Calculated properties

MnFe2Te3 (P21/m) / HSE06 / computed energy gap: 0.00 eV
Au1 Mn7 N2 (P4/mmm) / r2SCAN / optical absorption per unit volume of a small spherical particle in water between 400 and 700 nm: 14 μm²/μm³ / optical absorption per unit volume of a small spherical particle in water between 700 and 1350 nm: 5.3 μm²/μm³